Calculated properties

DD-RSH-CAM gives the point defect V_{O} in rhombohedral K₂Zr(BO₃)₂ in #166 an E(+/2+) - E_VBM of 4.39 eV, an E_CBM - E(+/2+) of 3.21 eV, an E(0/+) - E_VBM of 4.60 eV, an E_CBM - E(0/+) of 3.00 eV, an E(−/0) - E_VBM of 6.58 eV and an E_CBM - E(−/0) of 1.01 eV.

BEEF-vdW gives orthorhombic TaRuSi (010) in #62 (d_slab = 5.8 Å) an E_vac − EF of 4.87 eV.

r2SCAN+rVV10 gives monolayer ZrSe2 on NiAl(110) an unrelaxed separation energy per unit area of 0.689 J m-2, an interface distance d of 2.46 Å, a contact work function of 4.89 eV and a vacuum level with the sheet relative to that without it of 0.0528 eV.

DFT-r2SCAN predicts that Mg6AuGa2 in P-62m has a stiffness matrix element C11 of 114 GPa, a stiffness matrix element C12 of 34.2 GPa, a stiffness matrix element C13 of 38.7 GPa, a stiffness matrix element C33 of 65.4 GPa and a stiffness matrix element C44 of 27.8 GPa.